First-principles data

Q: What does r2SCAN+rVV10 give for LiIO3 [P63]?
A: The cell volume is 129.2 Å³, the number of formula units Z is 2 and the volume per atom is 12.92 Å³.

Q: What does HSE06 give for Ba3SrTa2O9 [P-3m1]?
A: The cell volume is 233.8 Å³ and the number of atoms in the cell is 15.

Task: estimate the PET-MAD-S 1.6 (machine-learned potential) result for Y2ScAlN4 [P2/m].
Answer: cell volume 98.30 Å³ and number of formula units Z 1

Task: estimate the r2SCAN+rVV10 result for Au5RuSb5BrF36 [P-1].
Answer: cell volume 718.6 Å³ and number of atoms in the cell 48

Task: estimate the GGA-PBE result for rocksalt vanadium(IV) carbide.
Answer: cell volume 71.88 Å³ and number of atoms in the cell 8

Task: estimate the r2SCAN+rVV10 result for Ag2GaBSe4 [I-4].
Answer: cell volume (16 atoms) 346.1 Å³

Q: What does r²SCAN give for RbMgTeI [P3m1]?
A: The cell volume is 161.6 Å³, the number of formula units Z is 1 and the volume per atom is 40.39 Å³.

Q: What does GGA-PBEsol give for CdAuAlS4 [R3m]?
A: The cell volume (hexagonal axes) is 437.1 Å³ and the number of atoms in the cell is 21.

Task: estimate the HSEsol result for LaF3 (lanthanum(III) fluoride) [P63/m].
Answer: cell volume (Z = 2) 128.9 Å³

Q: What does HSE06 give for HgSb2S4 [C2/m]?
A: The cell volume is 744.8 Å³, the number of atoms in the cell is 28 and the volume per atom is 26.60 Å³.

Task: estimate the r²SCAN result for Fe5PdPt6 [Immm].
Answer: cell volume 339.6 Å³ and number of formula units Z 2

Task: estimate the HISS+SOC result for Sc6Bi3Te2S [C2/m].
Answer: cell volume (24 atoms) 587.1 Å³

Q: What does HISS give for Ti3Si [Pm-3n]?
A: The cell volume (8 atoms) is 123.1 Å³ and the volume per atom is 15.39 Å³.

Task: estimate the r2SCAN+U result for Cs2FeF5 [P4/mmm].
Answer: cell volume 175.4 Å³ and number of formula units Z 1

Task: estimate the r²SCAN result for ZrTaB4 [P6/mmm].
Answer: cell volume (Z = 1) 57.90 Å³

Task: estimate the rSCAN result for YSeCl [F-43m].
Answer: cell volume 305.5 Å³ and number of atoms in the cell 12